DFT-PBEsol gives La3SmAl2 (Pmc21) (remark: 4f moments left out) a magnetic moment per formula unit of 0.00 μB.
DFT-r2SCAN gives Y2Fe3Ni (R-3m) a total spin moment per formula unit of 6.3 μB.
DFT-HSE06 gives Zn2SiSe4 (I-42m) a magnetic moment per formula unit of 0.00 μB.
MS-B86bl gives Nb5Fe (Cmmm) a total magnetic moment of 0.48 μB/formula unit.
PBEsol+SOC gives Ti2NiF9 (P-3m1) (remark: another spin order may be lower) a total spin moment of 2.16 μB/formula unit.
r2SCAN+rVV10 gives NaLi2Cu2S3 (R-3m) a total spin moment per formula unit of 0.00 μB.
DFT-PBEsol predicts that Fe6PbBi (P-6m2) (remark: another spin order may be lower) has a total spin moment per formula unit of 14.76 μB.
r2SCAN+rVV10 gives Ca2Bi2(PO4)3Cl (P1) a total spin moment of 0.00 μB per formula unit.